Computed values

| Compound | Symmetry | Functional | Remark | Result |
|---|---|---|---|---|
| InGaTe2 | I-42d | r2SCAN+rVV10 | - | magnetic moment 0.00 μB per formula unit |
| ZnSeO4·H2O | C2/c | r2SCAN+rVV10 | - | total spin moment 0.00 μB/formula unit |
| CrAu5 | Cm | DFT-r2SCAN | - | magnetic moment 0.00 μB/formula unit |
| cubic perovskite LaCoO3 | - | PW91 | doubtful; other calculations of this phase find no net moment | total magnetic moment 1.56 μB per formula unit |